Calculated properties

Calculations on MnZn<sub>2</sub> (I4/mmm) with r2SCAN yield an energy above the hull (EAH) of 27 meV atom⁻¹, a cohesive energy (E<sub>coh</sub>) of 2.13 eV atom⁻¹, a N(E<sub>F</sub>) of 0.36 per eV per atom, an unrenormalised electronic heat capacity coefficient of 2.55 mJ/(mol K²) and a crystallographic density D<sub>x</sub> of 7.23 g/cm^3. Calculations on BGa<sub>2</sub>Ni<sub>2</sub>Y (P4/mmm) with r2SCAN yield an energy above the hull (EAH) of 81 meV atom⁻¹, a cohesive energy (E<sub>coh</sub>) of 4.74 eV atom⁻¹, a N(E<sub>F</sub>) of 0.47 per eV per atom, an unrenormalised electronic heat capacity coefficient of 6.60 mJ/(mol K²) and a crystallographic density D<sub>x</sub> of 7.00 g/cm^3.